crystal	space group	functional	remark	result
Ag1 Al2 Cu1 S2 Te2	C2	r2SCAN meta-GGA	-	lowest Γ-point phonon frequency excluding acoustic modes (imaginary reported as negative) 34.57 1/cm
Fe3 Os1 Ru2 Ta3 Zn3	Imm2	HISS	doubtful	volume per atom 14.3 Å³ per atom
Bi1 Ga1 In5 P5	Pmm2	r2SCAN meta-GGA	-	lowest Γ-point phonon frequency excluding acoustic modes (imaginary reported as negative) 20.70 1/cm; mean κ_lat (T = 300 K) 5.909 W/(m·K); direction-averaged lattice contribution to the thermal conductivity at room temperature with every element isotopically pure 5.942 W/(m·K)
N1 P2 Sc6	P2_1/c	r2SCAN meta-GGA	-	zz component of the P electric-field-gradient tensor in its principal axis system -2.56 ×10²¹ V/m²; EFG asymmetry parameter η at the P site 0.23; zz component of the N electric-field-gradient tensor in its principal axis system -0.77 ×10²¹ V/m²; EFG asymmetry parameter η at the N site 0.24; absolute value of the nuclear quadrupole coupling constant of nitrogen 0.380 MHz; maximum nitrogen nuclear quadrupole resonance (NQR) frequency 0.308 MHz
BaTa3Nb5O14	Pmc21	r²SCAN with the gap of HSE06, with independent particles	-	film k at 248 nm 0.66; film n at 248 nm 2.70
Ca3 Ge1 S8 Sr3	R-3m	r2SCAN meta-GGA	-	formation energy from the elements -1.98 eV atom⁻¹
Fr2 I6 Li1 Pu1	Fm-3m	r²SCAN+rVV10	-	E_above_hull 0.0 meV/atom; calculated density 5.60 g/cm^3; E_form (SOC) -1.548 eV atom⁻¹
Co3Pt2Ni4	C2/m	HISS	doubtful: the cells may be in different spin or electronic states, so their differences needn't come from the stated change	density of states within about 0.2 eV of the Fermi energy 0.316 states/eV per atom; degree of spin polarisation around E_F -32.54 %; max. atomic spin moment m_s 2.318 μB
Ba2 Ir4 O18 Ti3	P2_1/c	r2SCAN meta-GGA	-	electron effective mass for density of states calculations 14 mₑ; effective density of states in the conduction band at room temperature 1.4e+21 cm^-3; gap to the next-higher conduction band in the same spin channel 0.00 eV; m_h* 4.5 mₑ; DOS effective mass m*_DOS (holes) 6.8 mₑ; effective valence band density of states (300 K) 4.5e+20 cm^-3
Al1 Ca2 Nb1 O6	I4/m	DFT-LDA	-	conduction-band effective mass 1.36 mₑ
Cr1 Hf2 Mn3	R-3m	r2SCAN meta-GGA	-	net magnetization 0.58 μ_B/atom
F8 Pu3	Pm-3m	r²SCAN+U	-	optical absorption per unit volume of a small spherical particle in water between 400 and 700 nm 2.3 μm²/μm³; optical absorption per unit volume of a small spherical particle in water between 700 and 1350 nm 1.1 μm²/μm³
C8H18S2Te	C2/c	r²SCAN+rVV10	-	per-atom electron population of the occupied C(2p) states 3.3; occupied C 2p band centre relative to the VBM -4.85 eV; per-atom electron population of the occupied H(1s) states 0.6; occupied H 1s band centre relative to the VBM -4.54 eV; per-atom electron population of the occupied Te(5s) states 1.9; occupied Te 5s band centre relative to the VBM -10.11 eV
Ba1 Ru1 Si1	P4/nmm	r2SCAN meta-GGA	-	11 component of the elastic stiffness tensor in Voigt notation 112 GPa; 12 component of the elastic stiffness tensor in Voigt notation 25.4 GPa; 13 component of the elastic stiffness tensor in Voigt notation 5.9 GPa; 33 component of the elastic stiffness tensor in Voigt notation 17.3 GPa; 44 component of the elastic stiffness tensor in Voigt notation 4.2 GPa; 66 component of the elastic stiffness tensor in Voigt notation 54.4 GPa
Ag5 F4 Se1	I4/m	r2SCAN meta-GGA	-	real part of the dielectric function at 633 nm 2.9; imaginary permittivity ε″ at 633 nm 2.3
CsTl2MnBr5	I4/mcm	r²SCAN+U+rVV10	-	volume per atom 33.4 Å³ per atom
Cs1 O8 P3	P-3	r2SCAN meta-GGA	-	in-plane (ab) hole effective mass 4.3 mₑ; hole effective mass along the c axis 3.3 mₑ
Cl6 Cu1 Rb2 V1	P-3m1	r²SCAN+U+rVV10	-	magnetic moment at the Cu site -0.11 μB; magnetic moment at the V site 1.82 μB
Gd3As2Te	P-3m1	r2SCAN meta-GGA	the magnetic order is undecided	maximum atomic magnetic moment μ_max 7.06 μB; magnetization 0.00 T; magnitude of the spin polarization at the Fermi level 0.00 %; energetic preference for ferromagnetism over the lowest-lying alternative ordering -14 meV per magnetic atom
Cs1 Ir1 Se2	P-3m1	DFT (PBEsol)	-	lowest Γ-point phonon frequency excluding acoustic modes (imaginary reported as negative) 53.79 1/cm; mean clamped-ion dielectric constant 10.72; static refractive index n(0) averaged over directions 3.274
NiZr4O3(PO4)(P2O7)3	P1	r2SCAN meta-GGA	the magnetic order is undecided	maximum atomic magnetic moment μ_max 2.07 μB; magnetization 0.10 T; energetic preference for ferromagnetism over the lowest-lying alternative ordering 0.0 meV per magnetic atom
As4 Mg1 Sn2 Zn1	I-4	r²SCAN+rVV10	-	average self-force constant of Mg 103 N/m; average self-force constant of Zn 94 N/m; average self-force constant of Sn 167 N/m; average self-force constant of As 148 N/m
C10H8AgN2O10V4	P-1	r²SCAN+rVV10	-	N_4d(E_F) of Ag in states/(eV·Ag atom) 0.001; N_3d(E_F) of V in states/(eV·V atom) 0.48; N_2p(E_F) of C in states/(eV·C atom) 0.00; N_2p(E_F) of O in states/(eV·O atom) 0.030; N_2p(E_F) of N in states/(eV·N atom) 0.00; N_1s(E_F) of H in states/(eV·H atom) 0.00
Ag2 F6 Ni1	P4_2/mnm	r²SCAN+U	-	Bader partial charge averaged over Ag sites 1.28 e; Bader partial charge averaged over Ni sites 1.55 e; Bader partial charge averaged over F sites -0.68 e